Calculated properties

r²SCAN run on strontium nickel palladium arsenide Sr2NiPd4As3 in P-4m2, tetragonal finished: electrons per atom (filled shells, Ni 3d) = 8.9, band centre from the Fermi level (filled shells, Ni 3d) = -1.66 eV, electrons per atom (filled shells, Pd 4d) = 9.3, band centre from the Fermi level (filled shells, Pd 4d) = -3.41 eV, electrons per atom (filled shells, As 4s) = 1.7, band centre from the Fermi level (filled shells, As 4s) = -11.54 eV
r2SCAN+rVV10 run on Os(0001) coating on VC(110) (rock salt type) finished: work of separation = 5.41 J/m², work of adhesion (at most twice the metal's surface energy) = 5.41 J/m², contact angle = 61.1 degrees, spacing = 1.37 Å
r2SCAN+rVV10 run on PuBr3-type DyCl3, at 300 K finished: median speed (heat carriers along the worst direction) = 1.3 km/s, median lifetime (heat carriers along the worst direction) = 27 ps
BLYP run on PdCu2Ga intermetallic in P4/mmm, tetragonal finished: formation energy = -0.2 eV/atom
r2SCAN+U run on radium nickel fluoride Ra2NiF6 in I4/mmm, tetragonal finished: mean Bader basin volume (Ra) = 26.0 Å³, mean Bader basin volume (Ni) = 8.7 Å³, mean Bader basin volume (F) = 13.6 Å³
r²SCAN run on PdGa5 in I4/mcm finished: plasma energy (a) = 3.8 eV, plasma energy (c) = 7.0 eV
r2SCAN+U run on cerium actinium uranium oxide Ce2AcUO8 in Pmmm, orthorhombic finished: electron mass (along b) = 8.4 m_e, electron mass (along a) = 11 m_e, electron mass (along c) = 12 m_e
HSE06 run on Nd(HSeO3)(SeO3)·2H2O in P212121, orthorhombic (remark: 4f levels left out) finished: calculated least direct gap = 6.11 eV
r²SCAN run on LiTa3O8 in P21/c finished: isochoric specific heat at 298 K = 0.329 J/(g K)
r2SCAN+rVV10 run on rubidium magnesium gold selenide RbMgAuSe2 in Cmme, orthorhombic, at 300 K finished: cubic forces at classical thermal displacements percent of harmonic = 26, four phonon percent of heat carrying phonons scattering = 24, tunnelling percent of conductivity = 16
r2SCAN+D3(BJ) run on titanium oxide TiO3 in Cmcm, orthorhombic (remark: doubtful) finished: hole mass (harmonic mean over directions) = 3.439 m_e
r2SCAN-L run on Rb2PtF4Cl2 in I4/mmm, tetragonal finished: calculated smallest direct gap = 1.893 eV
r²SCAN run on BaZr(PO4)2 in P-3, trigonal finished: bulk over shear modulus = 1.08, longitudinal sound speed = 4.53 km/s, transverse sound speed = 2.92 km/s, mean sound speed = 3.21 km/s, Debye temperature = 390 K, minimum lattice thermal conductivity = 0.96 W/(m K)
r2SCAN+U run on lanthanum molybdenum oxide La2Mo2O7 in Pnnm, orthorhombic finished: calculated band gap = 1.2 eV
HSE06 + SOC run on Hg0.3125Cd0.6875Te/Hg0.5Cd0.5Te on CdTe(001) finished: electron barrier from the first layer into the second = -0.183 eV, hole barrier from the first layer into the second = -0.0870 eV, calculated first layer's gap = 0.696 eV, calculated second layer's gap = 0.425 eV
r²SCAN run on indium plutonium oxide InPuO4 in Cmmm, orthorhombic finished: hole mass (along c) = 1.1 m_e, hole mass (along b) = 3.2 m_e, hole mass (along a) = 3.3 m_e
HSE06 run on HP2-SiS2, Na(Si) (site 3 of 3), 1 in 12 finished: mean distance from the doped site to its 4 nearest neighbours = 2.995 Å, change in volume per atom = 13.68 %
r²SCAN run on Ca3MgNp2N6 in C2/m finished: magnetisation = 0.27 T
r²SCAN run on CaFe2O4-type BaEr2O4 finished: shear modulus = 68.5 GPa, Young's modulus = 175 GPa, Poisson ratio = 0.28, density = 8.40 g/cm³, hydrostatic bulk modulus = 132 GPa, universal anisotropy index = 0.11
r²SCAN run on BaCa2YAu4 intermetallic in R-3m, rhombohedral finished: states at Fermi level with spin-orbit coupling = 0.64 per eV per atom
Boltzmann equation in r2SCAN+U run on zinc nickel oxide ZnNi3O4 in Pm-3m, cubic, temperature: 300 (remark: without scattering by spins) finished: mean lattice thermal conductivity in r2SCAN+U at 300 K = 28.8 W/(m K), lattice thermal conductivity in its worst direction at 300 K by the Boltzmann equation in r2SCAN+U = 28.77 W/(m K), ratio of the best direction's lattice thermal conductivity to the worst's at 300 K by the Boltzmann equation in r2SCAN+U = 1.00
r2SCAN+rVV10 run on mullite-type Bi2Al4O9(001)/cubic Cu3NbSe4(100) interface finished: shortest distance across = 1.89 Å
r2SCAN+rVV10 with HSE06 band edges run on ordered Mg0.5Cd0.5Te in P-4m2, tetragonal, Li(Cd) (remark: further charges may be stable) finished: zero phonon line (electron capture at charge 0) = 2.01 eV, relaxation energy (electron capture at charge 0) = 0.50 eV, mean phonon energy (electron capture at charge 0) = 21 meV, lower bound on the Huang Rhys factor (electron capture at charge 0) = 23.6, classical barrier to nonradiative capture (electron capture at charge 0) = 1.14 eV, emission peak if radiative (electron capture at charge 0) = 1.51 eV
HSE06 run on Cs2TmTe3O12 in R-3m, rhombohedral (remark: 4f levels left out) finished: calculated band gap = 0.0 eV